First-principles data

luzonite Ga3AlAs4 (space group P-43m)
functional: r2SCAN
unit cell volume: 182.3 Å³
number of formula units Z: 1

orthorhombic V2RhPt (space group #65)
functional: PBEsol
volume of the conventional unit cell (8 atoms): 108.5 Å³
volume per atom: 13.56 Å³

Nb4Ga3 (space group P6/mmm)
functional: LDA
conventional cell volume: 110.2 Å³
number of formula units Z: 1

YAl2 (space group Fd-3m)
functional: r²SCAN+rVV10
volume of the unit cell: 481.7 Å³
number of atoms in the cell: 24